Simulation summary

Compound  Space group  Method  Enthalpy of mixing ΔH_mix from the F-43m end members HgTe and MgTe [meV/atom]
ordered Mg0.25Hg0.75Te  P-43m  r2SCAN+D4  12.69